InGa2AlSb4 (space group P3m1) by DFT (PBEsol) → incompressibility 48 GPa